Within r2SCAN with HSE06 band edges, a native O interstitial (Oᵢ) in hexagonal Mg₂Ti₃O₈ (No. 186) (defect formation energy minimized over growth conditions) (remark: further charges may be stable) is found to have a charge-state -2 formation energy (E_F at the VB maximum) of 8.02 eV.

A missing Y atom (VY) in orthorhombic SrY₂O₄ (No. 63) (defect formation energy minimized over growth conditions) was studied in r2SCAN with HSE06 band edges, where its charge-state +3 formation energy (E_F at the VB maximum) equals 2.55 eV, its charge-state +2 formation energy (E_F at the VB maximum) equals 2.92 eV, its charge-state +1 formation energy (E_F at the VB maximum) equals 3.85 eV, its charge-state 0 formation energy (E_F at the VB maximum) equals 4.78 eV, its charge-state -2 formation energy (E_F at the VB maximum) equals 7.16 eV and its charge-state -3 formation energy (E_F at the VB maximum) equals 9.17 eV.

Within r2SCAN with HSE06 band edges, a N atom occupying an O lattice site (NO) in rhombohedral AgCu₃O₂ (No. 166) (defect formation energy minimized over growth conditions) (remark: further charges may be stable) is found to have a charge-state -1 formation energy (E_F at the VB maximum) of 3.36 eV.

Within r2SCAN with HSE06 band edges, a Mg atom occupying a La lattice site (MgLa) in tetragonal BaLa₂ZnS₅ (No. 140) (defect formation energy minimized over growth conditions) is found to have a charge-state +3 formation energy (E_F at the VB maximum) of 0.93 eV, a charge-state +1 formation energy (E_F at the VB maximum) of 0.83 eV and a charge-state -1 formation energy (E_F at the VB maximum) of 2.02 eV.

A K atom occupying a Ba lattice site (KBa) in rhombohedral NaBa₃TaO₆ (No. 167) (defect formation energy minimized over growth conditions) was studied in r2SCAN with HSE06 band edges, where its charge-state +1 formation energy (E_F at the VB maximum) equals 0.48 eV and its charge-state -1 formation energy (E_F at the VB maximum) equals 1.87 eV.

Within r2SCAN with HSE06 band edges, a missing vanadium atom (Va_V) in orthorhombic Zn₂VN₃ (No. 36) (in equilibrium with the host's decomposition products) is found to have a charge-state -4 formation energy (E_F at the VB maximum) of 15.07 eV.

Within r2SCAN with HSE06 band edges, a N atom occupying a S lattice site (NS) in monoclinic Cu₂CdGeTeS₃ (No. 8) (under growth conditions most conducive to the defect, on the 2a site at (0.88, 0, 0.73)) is found to have a charge-state 0 formation energy (E_F at the VB maximum) of 2.29 eV and a charge-state -1 formation energy (E_F at the VB maximum) of 3.18 eV.

Within r2SCAN with HSE06 band edges, interstitial Si in La2SiO5 (P21/c) (in the growth that favours it most) (remark: further charges may be stable) is found to have a charge-state -2 formation energy (E_F at the VB maximum) of 13.00 eV, a charge-state -3 formation energy (E_F at the VB maximum) of 18.83 eV and a charge-state -4 formation energy (E_F at the VB maximum) of 24.30 eV.

A Zr atom occupying a Sc lattice site (ZrSc) in monoclinic Sr₆Sc₂Al₄O₁₅ (No. 5) (defect formation energy minimized over growth conditions) was studied in r2SCAN with HSE06 band edges, where its charge-state +1 formation energy (E_F at the VB maximum) equals -3.99 eV and its charge-state -1 formation energy (E_F at the VB maximum) equals 6.41 eV.

A native Ge interstitial (Geᵢ) in orthorhombic K₂GeAs₂ (No. 72) (defect formation energy minimized over growth conditions) was studied in r2SCAN+rVV10 with HSE06 band edges, where its charge-state +3 formation energy (E_F at the VB maximum) equals 1.38 eV, its charge-state +2 formation energy (E_F at the VB maximum) equals 0.71 eV, its charge-state +1 formation energy (E_F at the VB maximum) equals 1.04 eV, its charge-state 0 formation energy (E_F at the VB maximum) equals 1.70 eV, its charge-state -1 formation energy (E_F at the VB maximum) equals 2.78 eV and its charge-state -2 formation energy (E_F at the VB maximum) equals 4.44 eV.

Interstitial H in AgZn2AlS4 (I-42m) (in the growth that favours it most) was studied in r2SCAN with HSE06 band edges, where its charge-state +1 formation energy (E_F at the VB maximum) equals 0.15 eV, its charge-state 0 formation energy (E_F at the VB maximum) equals 2.61 eV and its charge-state -1 formation energy (E_F at the VB maximum) equals 4.21 eV.

Within r2SCAN+rVV10 with HSE06 band edges, a Mg atom occupying a Na lattice site (MgNa) in orthorhombic KNaTe (No. 62) (defect formation energy minimized over growth conditions) (remark: further charges may be stable) is found to have a charge-state +1 formation energy (E_F at the VB maximum) of -1.67 eV and a charge-state -1 formation energy (E_F at the VB maximum) of 4.57 eV.